We ran r2SCAN on tetragonal Y2ScZn3 [P4/mmm, No. 123] and found that its perceptual lightness L* is 76, its CIE 1976 a* coordinate is -1, its color parameter b* is 2 and its metric chroma C*_ab is 2.